First-principles data

Q: What does r²SCAN+rVV10 with HSE06 band edges give for PtSb(10-10) deposited on LiCoO2(10-14) (remark: this method failed a lab check: a barrier's change between two metals on one substrate)?
A: The Schottky barrier Φn is 2.47 eV and the Schottky barrier Φp is 1.79 eV.

Q: What does r2SCAN give for Na2LuWO4(PO4) (Ibca)?
A: The magnitude of CQ(Lu) is 634 MHz, the highest Lu NQR frequency is 125 MHz, the EFG tensor eigenvalue Vzz for W is -10.1 ×10²¹ V/m², the ηQ(W) is 0.97, the EFG tensor eigenvalue Vzz for P is 1.49 ×10²¹ V/m² and the ηQ(P) is 0.26.

Q: What does r2SCAN give for Y(IO3)3 (P2_1/c)?
A: The theoretical E_gap is 3.98 eV.

Task: estimate the rSCAN result for a vanadium-on-Cr substitution in K2Cr2O7 (potassium dichromate(VI)) (C2/c) (1/8 substitution) (remark: doubtful: it includes the strain energy of another functional's geometry).
Answer: substitution energy E_sub -0.75 eV

Task: estimate the r²SCAN+rVV10 result for Mg6Sb5 (R-3c).
Answer: bulk modulus B 44 GPa

Q: What does r²SCAN with HSE06 band edges give for a C-on-N substitution (CN) in Tb3ONSe2 (C2/m)?
A: The number of unpaired electrons in the +3 charge state is 0.00, the number of unpaired electrons in the +1 charge state is 2, the number of unpaired electrons in the 0 charge state is 1 and the number of unpaired electrons in the -1 charge state is 0.00.

Q: What does r2SCAN give for the (111) surface of BaRu2Ge2 (Fddd) (ending in Ba over Ge)?
A: The surface relaxation Δz of the outer Ba atoms (relative to the slab center, outward positive) is -0.06 Å.

Q: What does r2SCAN give for Ca2Sn3O8 (C2/m)?
A: The formation energy from the elements is -2.34 eV atom⁻¹.

Q: What does PBE+U give for KAg2MnO3 (Pnma)?
A: The theoretical gap between occupied and unoccupied bands at the sampled k-points (may overestimate the band gap, reported as 0 below 0.1 eV) is 0.00 eV.

Task: estimate the HSE06 result for InGa5P6 (R3).
Answer: lowest zone-center optical phonon frequency (negative if imaginary) 74.70 cm^-1

Task: estimate the r²SCAN+rVV10 with HSE06 band edges result for Fm-3m RbCl(110) on I41/amd HfSiO4(100), fit 3.
Answer: Ev(RbCl) - Ev(HfSiO4) 0.756 eV and Ec(RbCl) - Ec(HfSiO4) -0.242 eV

Task: estimate the r2SCAN result for Ba2SrNbO6 (P21/c).
Answer: shear modulus G 39.3 GPa, Young modulus 104 GPa, transverse contraction ratio 0.33, density 5.57 g cm⁻³, K 101 GPa and universal anisotropy factor AU 0.82

Q: What does r2SCAN give for the (101) surface of BaSr3Zr4O12 (Pm)?
A: The surface energy γ is 1.20 J/m^2.

Q: What does PBEsol give for CdHgZn2TeSe3 (Pm)?
A: The formation energy from the elements is -0.42 eV atom⁻¹.

Q: What does r²SCAN+rVV10 give for Tl3Cr2SbSe6 (C2/m)?
A: The number of electrons in occupied 6s states per Tl atom is 1.8, the normalized first moment of the occupied Tl 6s projected density of states about EF is -5.65 eV, the number of electrons in occupied 6p states per Tl atom is 1.0, the number of electrons in occupied 3d states per Cr atom is 4.7, the normalized first moment of the occupied Cr 3d projected density of states about EF is -2.77 eV and the number of electrons in occupied 5s states per Sb atom is 1.9.

Q: What does r²SCAN + SOC give for CdBe2F6 (C2/c)?
A: The SOC-corrected r2SCAN band gap is 5.86 eV.

Task: estimate the r²SCAN+rVV10 result for a neutral vacant Cd site (VCd) in LiTlCd2Te4 (I-42m) (Cd-rich).
Answer: formation enthalpy 2.84 eV

Task: estimate the r²SCAN with HSE06 band edges result for WSi2 on Ge(001) (remark: this method failed a lab check: a barrier's change between two nitrides or other such compounds on Si or Ge).
Answer: Schottky barrier Φn 0.671 eV and Schottky barrier Φp -0.0188 eV

Task: estimate the r²SCAN+rVV10 with HSE06 band edges result for Co on Sn's site in Sn3TeSe8 (R-3m).
Answer: transition level ε(0/-) measured from the VBM 0.17 eV and transition level ε(0/-) measured down from the CBM 0.13 eV

Task: estimate the HSE06 result for MgZn4Se4Te (C2).
Answer: lattice parameter a 5.838 Å, b 29.19 Å, cell length c 4.127 Å, density 4.870 g cm⁻³, mean NN distance 2.508 Å and average distance between Te and its 4 nearest neighbours 2.618 Å

Q: What does r2SCAN give for LiIrPd3CdZn2 (Cmme)?
A: The shear modulus G is 57 GPa and the Young modulus is 152 GPa.

Q: What does r²SCAN+rVV10 give for a (101)-oriented EuZn2Sn2 surface (P4/nmm)?
A: The surface energy γ is 0.82 J/m^2.

Task: estimate the r²SCAN+rVV10 result for V6CN2 (P312).
Answer: formation energy from the elements -0.97 eV atom⁻¹

Q: What does r2SCAN give for NbW2CN2 (Amm2) (uniaxial strain ε = -1% along [100])?
A: The largest N–ligand distance in the first coordination shell is 2.227 Å and the average Poisson strain is 0.212 %.